First-principles data

Be3Mn4Si3O12Se [P-43n], at 600 K by r2SCAN+U => median mean free path (MFP) of heat-conducting phonons 77 nm, v_median of heat-carrying phonons 3.1 km/s, median phonon lifetime (heat-carrying modes) 15 ps
cadmium orthogermanate (Cd2GeO4) [Pnma, #62] by Boltzmann equation in r2SCAN => off-diagonal fraction κOD/κL at room temperature (BTE, r2SCAN) 11.21 %, ratio of the largest to the smallest principal lattice thermal conductivity at room temperature calculated with r2SCAN 1.41, κ_lat along the lowest-conductivity axis (T = 300 K, r²SCAN) 1.61 W/m·K, r2SCAN average phonon linewidth-to-frequency ratio at room temperature 3.2 %, mean κ_lat at room temperature obtained by solving the phonon Boltzmann equation with r2SCAN force constants 1.89 W/m·K
α-quartz silicon(IV) oxide, Mg_Si–V_O center by DFT-r2SCAN (remark: the host may rearrange around Mg_Si–v_O(+2); a lower state of Mg_Si–v_O(+2) may be missing; Mg_Si–v_O(+2) may not be converged) => (2+/+) CTL above the VBM -0.36 eV
CeY2N3 [P-3m1] by DFT-r2SCAN => average Bader volume of Ce 17.4 Å³, average Bader volume of Y 13.3 Å³, average Bader volume of N 15.8 Å³
In5Ga [Cmmm, #65] by DFT-r2SCAN => EFG Vzz (Ga) 4.31 ×10²¹ V/m², EFG asymmetry (Ga) 0.12, absolute value of eQV_zz/h at the gallium nucleus 17.8 MHz, highest-frequency Ga NQR line 8.94 MHz
C5H4N2O3S2 [P-1, #2] by r2SCAN+D3(BJ)-ATM => hole effective mass mh* harmonically averaged over directions 1.883 m0
CdSb2O6 [P-31m, #162], positive charge carriers (holes) by r2SCAN + spin-orbit coupling => thermoelectric power at room temperature and a carrier density of 1e+18 cm⁻³ 794 μV/K, thermoelectric power at room temperature and a carrier density of 1e+19 cm⁻³ 596 μV/K, thermoelectric power at room temperature and a carrier density of 1e+20 cm⁻³ 398 μV/K, thermoelectric power at room temperature and a carrier density of 1e+21 cm⁻³ 202 μV/K
Lu2Cu2O5 [Pna21, #33] by DFT-r2SCAN => me*[010] 5.7 m0, electron m* (∥ a) 8.1 m0
LaCoP2 [P4/nmm] by DFT-HSE06 => calculated band-gap energy 0.0 eV
CuCr2Te4 [Fd-3m, #227] by DFT-r2SCAN => density 6.41 g/cm3, ΔE vs. competing phases -31 meV atom⁻¹, cohesive energy Ec 3.25 eV atom⁻¹, density of states at the Fermi level 0.34 per eV per atom; vs measured: density = 6.67 g/cm³ (spinel)
Sc5Si2Te2 [Cmce, #64] by DFT-r2SCAN => elastic shear modulus 48 GPa, Young's modulus 119 GPa
silicon ditelluride (SiTe2) [Ibam, #72] by rVV10 => formation energy per atom 0.0 eV atom⁻¹
Ca2MgAl [P4/mmm, #123] by DFT-r2SCAN => ⟨q_Bader⟩(Ca) 1.24 e, ⟨q_Bader⟩(Mg) -0.82 e, ⟨q_Bader⟩(Al) -1.67 e
Rh5Pt2(100) surface [I4/mmm, #139], 6.7 Å thick layer by DFT-r2SCAN => E_surf 2.4 J/m2
NaCl-type tin monoarsenide(110) surface, 4.0 Å thick layer by r2SCAN+rVV10 => density of states within about 0.2 eV of the Fermi energy 0.738 states/eV per atom
Bi24V2O41 [P222, #16], Na_Bi center by r2SCAN, against HSE06's band edges => defect acceptor level above the valence band edge 0.74 eV, depth of the defect's deepest level from the nearer band edge 0.74 eV
Nb3Se2 [I4/mmm, #139] by optB86b-vdW => density 7.45 g/cm3, ΔE vs. competing phases 24 meV atom⁻¹, density of states at the Fermi level 0.40 per eV per atom
2H-vanadium(IV) selenide [P63/mmc, #194] by DFT-HSE06 => calculated band-gap energy 0.7 eV
MgxZn1−xO (x = 0.25)/ZnO interface, pseudomorphic on In0.3125Ga0.6875N(0001) by HSE06 + spin-orbit coupling => conduction-band offset (ZnO minus Mg0.25Zn0.75O) -0.361 eV, calculated bandgap of Mg0.25Zn0.75O 3.040 eV, calculated bandgap of ZnO 2.476 eV
Mg12AgIn3 [P4/mmm, #123] by DFT-r2SCAN => Ag 4d projected DOS at the Fermi level (states/eV per Ag atom) 0.031, In 5s projected DOS at the Fermi level (states/eV per In atom) 0.053, In 5p projected DOS at the Fermi level (states/eV per In atom) 0.63
Y3Rh4Ga2 [C2/m] by DFT-r2SCAN => compression modulus 115 GPa
Ag2AuGe2Si3P6 [Cm, #8] by DFT-HSE06 => calculated band-gap energy 0.8 eV
Na2PbHgCl6 [R3, #146], -0.75% [1-100] uniaxial strain by DFT-r2SCAN => volume 27 Å3/atom
Ti2CrIr2CuAl2 [P-4m2, #115] by DFT-r2SCAN => elastic shear modulus 88.4 GPa, Young's modulus 229 GPa, ν 0.29, density 9.64 g/cm3, B 185 GPa, universal anisotropy index A^U 1.3
amorphous Si65Sr35 oxide by r2SCAN+rVV10 (remark: a learned potential made the glass) => minimum thermal conductivity κ_min at room temperature from the Cahill model 0.87 W/m·K, high-temperature minimum thermal conductivity (Cahill model) 0.96 W/m·K, longitudinal wave velocity 4.92 km/s, transverse sound velocity 2.71 km/s
Th2NbB6C3 [P6/mmm, #191] by DFT-r2SCAN => reflectance at 450 nm 40 %, reflectance at 550 nm 42 %, reflectance at 633 nm 55 %, reflectance at 650 nm 54 %
Cs3Tm3PuS8 [R-3m, #166] by r2SCAN+rVV10 => in-plane (ab) electron effective mass 6.5 m0
Be2(BO3)(OH)·H2O [Cc, #9] by r2SCAN+rVV10 => me*[001] 0.50 m0, effective electron mass along a* 0.56 m0, me*[010] 0.58 m0
Sb3AsTe3 [C2/m, #12], V_Te[0] center (site 1 of 3), 42-atom simulation cell by r2SCAN+D3(BJ) => density of states within about 0.4 eV of the Fermi energy 0.212 states/eV per atom
low-temperature 4H-strontium manganese trioxide, evaluated at temperature T = 600 K by r2SCAN+U => lattice thermal conductivity along the a axis within a single 100 nm grain 1.8 W/m·K, grain-interior phonon thermal conductivity parallel to b at 100 nm grain size 1.9 W/m·K, lattice thermal conductivity κL of an individual 100 nm crystallite along the c axis 2.2 W/m·K
CdGa4Sb4S [R3m, #160], positive charge carriers (holes) by HSE06 + spin-orbit coupling => maximum S²σ/τ at room temperature for abs(S) ≥ 100 μV/K 2.4 ×10¹⁰ W/(m K² s), maximum S²σ/τ at 600 K for abs(S) ≥ 100 μV/K 4.3 ×10¹⁰ W/(m K² s), maximum S²σ/τ at 900 K for abs(S) ≥ 100 μV/K 14 ×10¹⁰ W/(m K² s)
GeSbSe3 [R3m, #160] by DFT-HSE06 (remark: doubtful: it includes the strain energy of another functional's geometry) => formation energy per atom -0.1 eV atom⁻¹